r2SCAN+U predicts that NaCeTi2O6 (space group R32, No. 155) has a conduction-band density-of-states effective mass of 1.1 m₀, an effective conduction band density of states (300 K) of 3e+19 cm⁻³, a gap to the next-higher conduction band in the same spin channel of 0.00 eV, an energy of the opposite-spin conduction band minimum above the CBM of 0.07 eV, a mh of 19 m₀ and a hole density-of-states effective mass of 6.8 m₀.
r2SCAN+rVV10 predicts that Rb3CeY2Te6 (space group C2/m, No. 12) has a conduction-band density-of-states effective mass of 12 m₀, an effective conduction band density of states (300 K) of 1e+21 cm⁻³, a gap to the next-higher conduction band in the same spin channel of 0.00 eV, an energy of the opposite-spin conduction band minimum above the CBM of 0.06 eV, a hole density-of-states effective mass of 19 m₀ and a valence-band effective DOS at 300 K of 2e+21 cm⁻³.
r²SCAN gives MgIn2N2 (space group R-3m) a conduction-band density-of-states effective mass of 0.098 m₀, an effective conduction band density of states (300 K) of 7.7e+17 cm⁻³, an energy separation between the two lowest conduction bands of 3.27 eV, a mh of 0.54 m₀, a hole density-of-states effective mass of 3.8 m₀ and a valence-band effective DOS at 300 K of 1.8e+20 cm⁻³.
r²SCAN gives Ba2Ca2OSe2F2 (space group I4/mmm, No. 139) a conduction-band density-of-states effective mass of 0.67 m₀, an effective conduction band density of states (300 K) of 1.4e+19 cm⁻³, an energy separation between the two lowest conduction bands of 0.22 eV, a mh of 3.3 m₀, a hole density-of-states effective mass of 8.1 m₀ and a valence-band effective DOS at 300 K of 5.7e+20 cm⁻³.
r2SCAN+rVV10 predicts that Tl3LaY2Te6 (space group C2/m, No. 12) has a conduction-band density-of-states effective mass of 2.4 m₀, an effective conduction band density of states (300 K) of 9.2e+19 cm⁻³, an energy separation between the two lowest conduction bands of 0.03 eV, a mh of 0.25 m₀, a hole density-of-states effective mass of 0.24 m₀ and a valence-band effective DOS at 300 K of 3e+18 cm⁻³.
r2SCAN+rVV10 gives K2CaI2Cl2 (space group I4/mmm, No. 139) a conduction-band density-of-states effective mass of 0.37 m₀, an effective conduction band density of states (300 K) of 5.6e+18 cm⁻³, an energy separation between the two lowest conduction bands of 0.11 eV, a mh of 2.8 m₀, a hole density-of-states effective mass of 3.8 m₀ and a valence-band effective DOS at 300 K of 1.9e+20 cm⁻³.
r2SCAN+U predicts that CoInF6 (space group P-1, No. 2) has a conduction-band density-of-states effective mass of 24 m₀, an effective conduction band density of states (300 K) of 2.9e+21 cm⁻³, a gap to the next-higher conduction band in the same spin channel of 0.15 eV, a mh of 3.8 m₀, a hole density-of-states effective mass of 3.7 m₀ and a valence-band effective DOS at 300 K of 1.8e+20 cm⁻³.
r²SCAN predicts that Zn4B6O13 (space group I-43m, No. 217) has a conduction-band density-of-states effective mass of 0.64 m₀, an effective conduction band density of states (300 K) of 1.3e+19 cm⁻³, an energy separation between the two lowest conduction bands of 3.74 eV, a mh of 4.6 m₀, a hole density-of-states effective mass of 14 m₀ and a valence-band effective DOS at 300 K of 1.3e+21 cm⁻³.
r2SCAN+rVV10 predicts that C11H6O4 (space group P-1) has a conduction-band density-of-states effective mass of 11 m₀, an effective conduction band density of states (300 K) of 9.5e+20 cm⁻³, an energy separation between the two lowest conduction bands of 0.08 eV, a mh of 5.0 m₀, a hole density-of-states effective mass of 6.7 m₀ and a valence-band effective DOS at 300 K of 4.3e+20 cm⁻³.
r²SCAN gives KRaYB6O12 (space group R3, No. 146) a conduction-band density-of-states effective mass of 0.54 m₀, an effective conduction band density of states (300 K) of 9.9e+18 cm⁻³, an energy separation between the two lowest conduction bands of 1.19 eV, a mh of 9.6 m₀, a hole density-of-states effective mass of 16 m₀ and a valence-band effective DOS at 300 K of 1.7e+21 cm⁻³.
r2SCAN+U+rVV10 gives CsScCrCl6 (space group C2) a conduction-band density-of-states effective mass of 9.0 m₀, an effective conduction band density of states (300 K) of 6.8e+20 cm⁻³, a gap to the next-higher conduction band in the same spin channel of 0.41 eV, an energy of the opposite-spin conduction band minimum above the CBM of 0.48 eV, a hole density-of-states effective mass of 13 m₀ and a valence-band effective DOS at 300 K of 1.1e+21 cm⁻³.
r²SCAN predicts that Li2AcInS4 (space group I-42m, No. 121) has a conduction-band density-of-states effective mass of 1.7 m₀, an effective conduction band density of states (300 K) of 5.6e+19 cm⁻³, an energy separation between the two lowest conduction bands of 0.55 eV, a mh of 0.90 m₀, a hole density-of-states effective mass of 0.98 m₀ and a valence-band effective DOS at 300 K of 2.4e+19 cm⁻³.